crystal & symmetry & system & method & remark & average electron effective mass [m_e] \\
\hline
CuCm4O7 & C2/m & - & DFT-r2SCAN & - & 2.30 \\
Sr4MgO5 & I4/mmm & - & DFT-r2SCAN & - & 0.59 \\
Li5NIBr & Imm2 & - & DFT-r2SCAN & - & 0.37 \\
Na2IrTeO6 & R3 & - & DFT-r2SCAN & - & 11.00 \\
Na3Sc2(PO4)3 & Cc & - & DFT-r2SCAN & - & 9.60 \\
LaBiO3 & R-3 & - & DFT-r2SCAN & - & 0.73 \\
germanium disulfide & I-42d & +2% biaxial strain in the (100) plane & GLLB-SC & doubtful & 0.63 \\
NaUI4Br2 & C2 & - & r2SCAN+U & - & 12.00 \\